crystal & space group & functional & remark & average altermagnetic spin splitting (HSE06) [eV] \\
\hline
MoBr3 & R-3c & a test of r2SCAN+U+rVV10's magnetic order (no splitting calculated) & not an altermagnet & 0.000 \\